r2SCAN+rVV10 with HSE06 band edges gives ZrSe2 on ZrS2 (remark: this method failed a lab check: barrier for holes) a valence-band edge of the bottom layer above that of the top layer of -0.988 eV.